First-principles data

r²SCAN+rVV10 gives rhombohedral Tc₃S₂Br₅ (#146) a magnetic moment per formula unit of 0.00 μB.
r2SCAN predicts that Sr2CoInO5 (Ima2) (remark: the magnetic order is undecided) has a magnetic moment per formula unit of 3.05 μB.
r2SCAN predicts that zinc-blende GaSb (#216) has a magnetic moment per formula unit of 0.00 μB.
r²SCAN+rVV10 predicts that monoclinic Bi₂₃MoSbAs₇Se₂₄ (#8) (remark: the magnetic order is undecided) has a magnetic moment per formula unit of 3.00 μB.
PBEsol predicts that WNiP (P-62m) has a magnetic moment per formula unit of 0.00 μB.
r²SCAN+rVV10 gives Mg4Te3Se (P-4m2) a magnetic moment per formula unit of 0.00 μB.
r2SCAN predicts that monoclinic Li₅As₄ (#12) has a magnetic moment per formula unit of 0.00 μB.
LDA predicts that orthorhombic Sc₃CoCu₂ (#65) has a magnetic moment per formula unit of 0.00 μB.
HSE06 gives orthorhombic LiAuCl₂ (#23) a magnetic moment per formula unit of 0.00 μB.
r²SCAN+rVV10 predicts that orthorhombic SrIrIn₂ (#63) has a magnetic moment per formula unit of 0.00 μB.
r²SCAN+U predicts that orthorhombic TlFe₂OF₅ (#71) has a magnetic moment per formula unit of 0.00 μB.
HSE06 gives cubic Ce₆Ga₂ON (#225) (remark: another spin order may be lower) a magnetic moment per formula unit of 6.34 μB.
r2SCAN gives orthorhombic Ru₄As₃ (#62) a magnetic moment per formula unit of 0.00 μB.
r²SCAN+rVV10 predicts that pyrite-type CdS₂ has a magnetic moment per formula unit of 0.00 μB.
PBE gives Ru5Co3Ni2 (Cmmm) (remark: another spin order may be lower) a magnetic moment per formula unit of 3.73 μB.
r2SCAN predicts that cubic Li₃AuH (#221) has a magnetic moment per formula unit of 0.00 μB.
r2SCAN predicts that trigonal Ac₄OsCI₂ (#164) has a magnetic moment per formula unit of 0.00 μB.
PBE+U predicts that orthorhombic Li₂Mn₂SnO₆ (#64) has a magnetic moment per formula unit of 0.00 μB.
r2SCAN predicts that cubic TiPt₆Al (#225) has a magnetic moment per formula unit of 0.00 μB.
r2SCAN predicts that orthorhombic MgZr₂Co₂Si₃ (#63) has a magnetic moment per formula unit of 0.00 μB.
r2SCAN predicts that Li2RhB (P63/mmc) has a magnetic moment per formula unit of 0.00 μB.
HSE06+D3 predicts that Bi4Te (P-3m1) has a magnetic moment per formula unit of 0.00 μB.
r2SCAN predicts that tetragonal Fe₂CoCuN (#123) has a magnetic moment per formula unit of 6.98 μB.
PBEsol gives monoclinic Ru₂Rh₂Co₅Pt (#12) (remark: another spin order may be lower) a magnetic moment per formula unit of 7.79 μB.